{"formula": "C12H20AuN3Se", "sg": "P-1", "xc": "r2SCAN+rVV10", "ΔE_hull [meV/atom]": 143, "crystal binding energy relative to isolated atoms [eV atom⁻¹]": 4.40, "density ρ [g/cm³]": 2.27, "energy of formation including the spin-orbit interaction [eV atom⁻¹]": -0.074}
{"formula": "C7H5CdN3S2", "sg": "P21/c", "xc": "r2SCAN+rVV10", "elastic stiffness C44 [GPa]": 4.9, "elastic stiffness C55 [GPa]": 5.5, "elastic stiffness C66 [GPa]": 9.0, "elastic stiffness C15 [GPa]": -0.6, "elastic stiffness C25 [GPa]": -1.3, "elastic stiffness C35 [GPa]": 0.4}
{"formula": "Ba1 Cu1 Fe1 O5 Y1", "sg": "P4mm", "xc": "r²SCAN", "AFM ordering temperature (TN) [K]": 430, "mean-field critical temperature [K]": 809, "ΘCW [K]": -822, "bandwidth of the spin-wave dispersion [meV]": 471, "fastest spin-wave speed [km/s]": 46, "spin-wave velocity along the slowest direction [km/s]": 15, "measured": "Ba1 Cu1 Fe1 O5 Y1 (layered perovskite): Néel temperature 440 K (collinear commensurate order, spiral order below about 230 K)"}
{"formula": "intermetallic ScRh4Sn3", "sg": "I4/mmm", "xc": "r²SCAN", "reflectance (λ = 450 nm) [%]": 46, "reflectance (λ = 550 nm) [%]": 46, "reflectance (λ = 633 nm) [%]": 49, "reflectance (λ = 650 nm) [%]": 49}
{"formula": "intermetallic ScPt2In", "sg": "I-4m2", "xc": "BEEF-vdW", "mean atomic volume [Å³/atom]": 18.1}
{"formula": "Ag1 F10 P1 Xe2", "sg": "I4/mcm", "xc": "r2SCAN+SOC", "intrinsic Saa(900 K) [μV/K]": 112, "thermopower S (undoped, c direction, 900 K) [μV/K]": 682}
{"formula": "strontium manganese tantalum oxide Sr2MnTaO6", "sg": "I4/mmm", "xc": "r2SCAN+SOC", "magnetic anisotropy constant K [MJ/m³]": 1.22, "E_MAE [meV per magnetic atom]": 0.96}
{"formula": "Tl2TcCl6", "sg": "Fm-3m", "xc": "r2SCAN+rVV10", "VB1–VB2 splitting in the spin channel of the VBM [eV]": 0.00}